First-principles data

compound & space group & method & spectral width of the indefinite-permittivity range [eV] & average interband ε₂ between 800 and 2500 nm \\
\hline
SrRhAgP & P4/nmm & r2SCAN meta-GGA & 0.00 & 30 \\
La2MgCoZn & P4/mmm & r2SCAN meta-GGA & 0.00 & 44 \\
Ti3Mn2Ga3 & P-62m & r2SCAN meta-GGA & 0.00 & 42 \\
Zr & Ibam & r2SCAN meta-GGA & 0.00 & 44 \\
BiSc2O2 & I4/mmm & r2SCAN meta-GGA & 1.45 & 2.3 \\
Ca2ZrIr3 & P63/mmc & r2SCAN meta-GGA & 0.00 & 31 \\
Mg2HfTaN4 & P2/m & r2SCAN meta-GGA & 0.47 & 1.1 \\
ScZrTi & P-3m1 & r2SCAN meta-GGA & 0.00 & 42 \\
Ca2Zn5In & Cmcm & r2SCAN meta-GGA & 0.00 & 49 \\
LaZn2Sn2 & Cmcm & r2SCAN meta-GGA & 0.00 & 42 \\
Ca3Mg3InGa2 & P-62m & r2SCAN meta-GGA & 0.21 & 28 \\
Sr2Rh4Sn3Bi & P-4m2 & r2SCAN meta-GGA & 0.00 & 41 \\